Calculated properties

crystal & symmetry & system & method & remark & result \\
\hline
amorphous As18Se82 & - & - & r2SCAN+rVV10 & a learned potential made the glass & c_v (harmonic, 500 K) 0.313 kJ/(kg K); c_v (harmonic, 600 K) 0.315 kJ/(kg K) \\
nickel dichromate (NiCr2O7) & P2_1/c & temperature: 300 & r2SCAN+U & without scattering by spins & lattice thermal conductivity along the most conductive direction at 300 K (BTE, r2SCAN+U) 3.83 W/mK; r2SCAN+U BTE mean phonon thermal conductivity at 300 K neglecting phonon-isotope scattering 3.06 W/mK; r2SCAN+U phonon thermal conductivity in the a direction at 300 K from Boltzmann transport theory 3.68 W/mK; κ_lat,b (300 K, BTE, r²SCAN+U) 2.41 W/mK; κ_ph ∥ c (300 K, BTE, r2SCAN with Hubbard U) 3.26 W/mK \\
Cu3TiF8 & C222 & - & r2SCAN+U & - & Ti magnetic moment -0.07 Bohr magnetons \\
HfNb3Mn8 & Cm & - & r²SCAN & - & Hf-site V_zz -5.98 ×10²¹ V/m²; electric field gradient asymmetry η at the hafnium nucleus 0.48; size of the Hf NMR quadrupolar coupling C_Q 487 MHz; highest pure quadrupole resonance frequency of hafnium 102 MHz \\
LiNiN & Pmc21 & - & r²SCAN & - & C44 4.2 GPa; C55 24.1 GPa; C66 23.1 GPa \\
GaO & P41212 & N on O's site & r2SCAN with HSE06 band edges & further charges may be stable & ε(0/-1) − E_v 1.67 eV; E_c − ε(0/-1) 3.19 eV \\
InGa3PAs3 & P1 & (010) surface, 8.1 Å film & HSE06 & - & theoretical minimum direct band gap 1.970 eV \\
BaIn2O4 & P2_1/c & - & r²SCAN & - & E_above_hull 20 meV per atom; E_coh 4.75 eV per atom; crystallographic density D_x 6.91 g/cm3 \\
Sr4Ta2O9 & P6_3/m & vanadium on the Ta site & r2SCAN with HSE06 band edges & further charges may be stable & number of unpaired spins in charge state +2 0.00; number of unpaired spins in charge state +1 1; number of unpaired spins in charge state 0 0.00; number of unpaired spins in charge state -1 1; number of unpaired spins in charge state -2 2; number of unpaired spins in charge state -4 2 \\
LiHg2Cl5 & P1 & - & r2SCAN+rVV10 & - & electron density-of-states effective mass 0.76 m_0; electron effective density of states (Nc) at 300 K 1.7e+19 per cm³; spacing of the two lowest CBs 1.49 eV; hole effective mass m_p* 2.6 m_0; density of states effective mass of holes 3.8 m_0; valence band effective density of states N_v at 300 K 1.9e+20 per cm³ \\
C12H12AgN3O5 & P-1 & - & r2SCAN+rVV10 & - & K_0 18 GPa \\
SrPtSiGe2 & Fmm2 & - & PBEsol & - & electronic DOS in a window of about ±0.4 eV centered on the Fermi energy 0.320 states/eV per atom; highest phonon frequency at q = 0 for the cell used in the calculation 346.3 cm-1; enthalpy of mixing ΔH_mix from the I4mm end members SrPtGe3 and SrPtSi3 8.653 meV per atom \\
BaLa & P-3m1 & - & PBEsol & - & stiffness matrix element C33 33.51 GPa; stiffness matrix element C44 5.25 GPa; direction-averaged Drude plasma frequency 2.981 eV; ab-plane unscreened plasma frequency 2.959 eV; ω_p ∥ c 3.026 eV; product of resistivity and electron mean free path, averaged over directions 15.26 10⁻¹⁶ Ω m² \\
AuCoP & P4/nmm & - & HSE06 & - & electronic DOS in a window of about ±0.2 eV centered on the Fermi energy 0.246 states/eV per atom \\
Au(001) bonded to TiSi(001) (FeB type) & - & - & r2SCAN+rVV10 & - & ideal work of separation 2.70 J/m^2; metal–substrate work of adhesion W_a (not exceeding 2σ_metal) 2.70 J/m^2; metal–substrate distance 1.61 angstrom \\
PdAg4Au2 & Cmmm & - & r²SCAN & - & Drude plasma energy ħΩ_p 6.72 eV; rms band velocity at the Fermi level 11.0 ×10⁵ m/s; electrical resistivity times electron MFP 12.3 ×10⁻¹⁶ Ω m²; minimum plasma frequency 4.90 eV; maximum plasma frequency 8.14 eV; ρ × λ (best axis) 7.91 ×10⁻¹⁶ Ω m² \\
ScMg2Ir & Cmcm & - & r²SCAN & - & average volume per atom 20 Å³ per atom \\
MgBe2Te2Se & P3m1 & interstitial H & the study of a defect (r2SCAN+rVV10, against HSE06's band edges) & - & E_f(defect) at E_F = (E_V + E_C)/2 for the most favorable chemical potentials 1.38 eV \\
MgZrN2 & I4_1/amd & antisite Mg on the Zr sublattice (MgZr), in the growth that favours it most & r2SCAN with HSE06 band edges & further charges may be stable & formation energy in the 0 charge state with the Fermi level at the valence band maximum 3.32 eV; formation energy in the -1 charge state with the Fermi level at the valence band maximum 3.32 eV; formation energy in the -2 charge state with the Fermi level at the valence band maximum 3.33 eV \\
alpha-yttrium trialuminide & - & elements: metals & LDA & - & formation energy of the most stable exchange antisite pair 3.14 eV \\
AuIrSe2 & R-3m & - & r²SCAN & - & Se-site V_zz 5.44 ×10²¹ V/m²; electric field gradient asymmetry η at the selenium nucleus 0.00 \\
Fe2Co3Ge & C2/m & - & r²SCAN & - & electronic DOS in a window of about ±0.2 eV centered on the Fermi energy 0.541 states/eV per atom; spin polarization around the Fermi energy -42.91 %; maximum site-projected spin moment 2.801 Bohr magnetons \\
W2Ru6B & Fm-3m & - & r²SCAN & - & W-site V_zz 0.00 ×10²¹ V/m²; Ru-site V_zz -4.50 ×10²¹ V/m²; electric field gradient asymmetry η at the ruthenium nucleus 0.00; size of the Ru NMR quadrupolar coupling C_Q 50.1 MHz; highest pure quadrupole resonance frequency of ruthenium 15.0 MHz; B-site V_zz 0.00 ×10²¹ V/m² \\
BaAgAuZn2 & Imm2 & - & r²SCAN & - & wavelength of the reflectance dip 540 nm; R_min at the reflectivity dip 61 % \\